DFT results

[r²SCAN] Ga3Mo4Ta2C3 (space group No. 15): plasma frequency = 3.54 eV, RMS Fermi velocity = 3.23 ×10⁵ m/s, figure of merit ρ_0λ = 14.2 ×10⁻¹⁶ Ω m², smallest principal plasma frequency = 1.92 eV, largest principal plasma frequency = 4.26 eV, product of resistivity and electron mean free path along the most favourable axis = 10.3 ×10⁻¹⁶ Ω m²
[r²SCAN] AgRuScY (space group No. 99): B_0 = 95 GPa
[r2SCAN+rVV10] Cs5S2F (space group No. 15): minimum cesium–fluorine bond distance d_min = 2.92 Å, minimum cesium–sulfur bond distance d_min = 3.35 Å
[r2SCAN+rVV10] RhCuSb6 (space group C2/m): ΔH_f = -0.1 eV/atom
[r2SCAN+rVV10] selenium dioxide (SeO2) (space group No. 19), (011) face, O-terminated, with Se, O and O beneath, from the bulk band edges: surface EA = 3.7 eV
[r²SCAN] Ti2GeC (space group No. 166): interband ε_2 at 0.5 eV = 35, interband ε_2 at 0.75 eV = 31, interband ε_2 at 1 eV = 24, interband ε_2 at 1.25 eV = 23, interband ε_2 at 1.5 eV = 20, interband ε_2 at 2 eV = 17
[r2SCAN+rVV10] antiperovskite K3OI: electric field gradient V_zz at K = -8.79 ×10²¹ V/m², asymmetry parameter η of the K EFG tensor = 0.00, magnitude of the K quadrupole coupling constant = 12.8 MHz, highest-frequency K NQR line = 6.41 MHz, electric field gradient V_zz at O = 0.00 ×10²¹ V/m², electric field gradient V_zz at I = 0.00 ×10²¹ V/m²
[PBEsol+DMFT] AuPd2Mn (space group No. 225): calculated VBM–CBM gap = 0.0 eV